At the r²SCAN level, the Zr-Nb-W-Fe compound Zr2Nb5WFe11 (P-6m2) shows a modulus of rigidity of 86 GPa and a Young's modulus of elasticity of 218 GPa. At the r²SCAN level, a neutral missing B atom in SrAl2O(BO3)2 (R-3c) (boron-rich environment) shows a formation energy before geometry optimization of 11.81 eV and a total moment difference (final − initial) of 1 μ_B. According to r²SCAN, the La-Fe-Sn compound LaFeSn2 (P-1) has a maximum local spin magnetic moment μ_spin within a sphere of 2.59 μ_B. At the r2SCAN + SOC level, Sb2TeSe2 (R3m) (remark: The undoped crystal's own electrons and holes change the coefficient by 10 μV/K or more up to 10¹⁹ per cm³ at 600 K and up to 10²⁰ at 900 K, and the second set's often at heavier doping and lower temperature too. Those values hang on the gap, and on giving electrons and holes the same relaxation time. r2SCAN usually makes a gap too narrow. HSE06 gives these bands a gap of 0.32 eV) shows a Seebeck coefficient S of the undoped material at 900 K of 50 μV K⁻¹. At the r2SCAN+rVV10 level, LaS(100)/LaCuOSe(102) (remark: this method failed a lab check: work of separation) shows a work of separation of 1.10 J/m2. According to r2SCAN+U, Ac2Cu2O5 (C2/m) has a principal EFG component Vzz at the Cu site of 4.68 ×10²¹ V/m², a η of the EFG at Cu of 0.57, a Cu quadrupolar coupling constant CQ (absolute value) of 24.9 MHz, a highest Cu NQR frequency of 13.1 MHz, a principal EFG component Vzz at the Ac site of -25.0 ×10²¹ V/m² and a η of the EFG at Ac of 0.32. According to r²SCAN, LiY2O3 (Cmmm) has an atomic volume of 13 Å³ per atom. At the r²SCAN level, Zr4CON2 (P2/m) shows a bulk modulus B0 of 236 GPa.